{"compound": "Mo4N3", "space_group": "Imm2", "method": "r2SCAN", "ε_2 at 0.5 eV excluding the intraband (Drude) term": 81, "ε_2 at 0.75 eV excluding the intraband (Drude) term": 41, "ε_2 at 1 eV excluding the intraband (Drude) term": 43, "ε_2 at 1.25 eV excluding the intraband (Drude) term": 34, "ε_2 at 1.5 eV excluding the intraband (Drude) term": 26, "ε_2 at 2 eV excluding the intraband (Drude) term": 25}
{"compound": "Ir4VTa3", "space_group": "P2/m", "method": "r2SCAN", "ε_2 at 0.5 eV excluding the intraband (Drude) term": 64, "ε_2 at 0.75 eV excluding the intraband (Drude) term": 42, "ε_2 at 1 eV excluding the intraband (Drude) term": 32, "ε_2 at 1.25 eV excluding the intraband (Drude) term": 16, "ε_2 at 1.5 eV excluding the intraband (Drude) term": 14, "ε_2 at 2 eV excluding the intraband (Drude) term": 21}
{"compound": "Mg4BrClI6", "space_group": "Cm", "method": "HSE06+D3", "computed energy band gap [eV]": 4.46}
{"compound": "K3SbN3O9F3", "space_group": "Cmc2_1", "method": "r2SCAN", "number of electrons in occupied 2p states per N atom": 1.8, "mean energy of the filled nitrogen 2p states measured from the valence band edge [eV]": -7.80, "number of electrons in occupied 2p states per O atom": 4.5, "mean energy of the filled oxygen 2p states measured from the valence band edge [eV]": -3.15, "number of electrons in occupied 2p states per F atom": 5.6, "mean energy of the filled fluorine 2p states measured from the valence band edge [eV]": -3.76}
{"compound": "SnCu4Ni", "space_group": "F-43m", "system": "on the lattice of AuCu4Sn", "method": "PET-OMat-S (machine-learned potential)", "lowest zone-centre optic mode frequency (negative when imaginary) [cm⁻¹]": -25.03}
{"compound": "GaAsO4", "space_group": "I41md", "method": "r2SCAN", "hole eff. mass (ab plane) [m₀]": 1.3, "hole eff. mass (c direction) [m₀]": 2.3}
{"compound": "Cm4TiO4Se4", "space_group": "C2/m", "method": "r2SCAN", "V_zz(Ti) [×10²¹ V/m²]": -12.9, "Ti-site field-gradient asymmetry parameter": 0.07, "unsigned quadrupole coupling constant (QCC) of Ti [MHz]": 77.2, "highest-frequency Ti NQR line [MHz]": 16.5}
{"compound": "Y5Ir2Ge", "space_group": "I4/mcm", "method": "r2SCAN", "real permittivity ε′ at 633 nm": 1.7, "imaginary part of the dielectric function at 633 nm": 20}